{"compound": "KFeCl4", "space_group": "C2", "method": "r2SCAN+U+rVV10", "volumetric mass density [g/cm³]": 2.38}
{"compound": "Bi2ZrO4Cl2", "space_group": "P4/mmm", "method": "r2SCAN+rVV10", "volumetric mass density [g/cm³]": 6.61, "energy relative to the most stable decomposition products [meV per atom]": 77, "cohesive energy [eV per atom]": 4.98}
{"compound": "beta-GaS", "space_group": "P63/mmc", "method": "r2SCAN+D4", "conduction-band density of states effective mass [m₀]": 1.72, "minimum CB to CB+1 separation ΔE_min around the CBM [eV]": 0.22, "minimum directional electron effective mass [m₀]": 0.48, "heaviest principal electron mass [m₀]": 0.71, "energy separation to the next conduction band at the CBM [eV]": 0.28, "hole density-of-states effective mass [m₀]": 1.19}
{"compound": "CuIn2", "space_group": "P4/mmm", "method": "DFT-PBEsol", "volume [Å^3/atom]": 19.9}
{"compound": "CrTiBr6", "space_group": "P42/m", "method": "r2SCAN+U+rVV10", "formation energy per atom [eV per atom]": -1.16}
{"compound": "RaSn2P2", "space_group": "P42mc", "method": "DFT-HSE06", "theoretical minimum direct band gap [eV]": 1.71}
{"compound": "Ba2Pd2Al", "space_group": "Fdd2", "method": "DFT-r2SCAN", "net magnetization [Bohr magnetons per atom]": 0.00}
{"compound": "Pd2CrNiO4", "space_group": "P2/m", "method": "optB88-vdW", "remark": "doubtful: it includes the strain energy of another functional's geometry", "formation energy per atom [eV per atom]": -1.27}